Calculated properties

Calculations on interstitial He in NaTa7Sn2C6 in R3m with r2SCAN yield a He–host binding energy for a single guest atom of -0.91 eV, a partial atomic volume of a single added He atom of 3.0 Å³ and a Δμ_tot of the cell upon incorporation of a single He atom of 0.00 μB.